First-principles data

formula	space group	method	remark	result
LaAg6Si2	P4/mmm	SCAN+rVV10	-	unit-cell volume 164.5 Å³; number of formula units Z 1
zinc aluminum sulfide (ZnAl₂S₄)	Fd-3m, no. 227	DFT-r2SCAN	-	unit-cell volume (56 atoms) 1005 Å³; volume per atom 17.95 Å³
ZrCu₄Cd intermetallic	F-43m, no. 216	DFT (LDA)	-	unit-cell volume (Z = 4) 325.6 Å³; volume per atom 13.56 Å³
Ba3ScO	Pm-3m	N12	-	unit-cell volume 170.8 Å³; number of formula units Z 1; volume per atom 34.17 Å³
Ag₄TeS₅	P-1, no. 2	r2SCAN+rVV10	-	unit-cell volume (20 atoms) 432.2 Å³
Nb₂RuAl₃ intermetallic	P6₃/mmc, no. 194	MACE-MPA-0 (machine-learned potential)	-	unit-cell volume 190.4 Å³; number of atoms in the cell 12
Nb₅Ru intermetallic	Cmmm, no. 65	DFT-PBEsol	-	unit-cell volume (12 atoms) 200.0 Å³
Pb₂Ge₃C₅	C2, no. 5	DFT-PBE	-	unit-cell volume (20 atoms) 290.7 Å³; volume per atom 14.54 Å³
tungsten niobium oxide (WNbO₄)	P2₁/c, no. 14	MACE-MPA-0 (machine-learned potential)	doubtful: it relaxed to a cell whose proportions differ from the given one's by over 8%	unit-cell volume 153.2 Å³; number of formula units Z 2; volume per atom 12.77 Å³
rhombohedral Bi2Se3	R-3m	PBE+D3	-	unit-cell volume (hexagonal axes, 15 atoms) 439.7 Å³
Be₂Cd₃SSe₄	Imm2, no. 44	DFT-r2SCAN	-	unit-cell volume (20 atoms) 458.8 Å³; volume per atom 22.94 Å³
SrPo₆Te₂	P4/nmm, no. 129	DFT-r2SCAN	-	unit-cell volume 1333 Å³; number of atoms in the cell 36; volume per atom 37.02 Å³
iron indium oxide (FeIn₃₁O₄₈)	R-3, no. 148	DFT-r2SCAN	-	unit-cell volume (hexagonal axes) 3125 Å³; number of formula units Z 3
cesium lithium scandium bromide (Cs₂LiScBr₆)	Fm-3m, no. 225	r2SCAN+rVV10	-	unit-cell volume 1240 Å³; number of formula units Z 4
TlBH₄	F-43m, no. 216	DFT-r2SCAN	-	unit-cell volume (Z = 4) 312.2 Å³
Sn₂SeS	P4/mmm, no. 123	DFT (LDA)	-	unit-cell volume 96.61 Å³; number of formula units Z 1
HfSnSe	P4/nmm	PET-OMAD-S (machine-learned potential)	-	unit-cell volume (6 atoms) 126.4 Å³
C₁₆H₈F₆	C2/c, no. 15	r2SCAN+rVV10	-	unit-cell volume (120 atoms) 1222 Å³
LaRu2Al2	I4/mmm	PET-OMAD-S (machine-learned potential)	-	unit-cell volume 186.8 Å³; number of atoms in the cell 10
cadmium scandium nitride (CdSc₃N)	Pm-3m, no. 221	optB88-vdW	-	unit-cell volume (Z = 1) 88.57 Å³
NaBa8Sb7O24	I-4m2	r2SCAN+rVV10	-	unit-cell volume 1172 Å³; number of formula units Z 2
RbGd3S5	Cmcm	DFT-PBE	-	unit-cell volume (Z = 4) 969.1 Å³
YRhAgZn intermetallic	F-43m, no. 216	r2SCAN+D3(BJ)	-	unit-cell volume 282.0 Å³; number of formula units Z 4; volume per atom 17.63 Å³
cobalt arsenide (CoAs)	Pnma, no. 62	DFT-HSE06	-	unit-cell volume (Z = 4) 102.3 Å³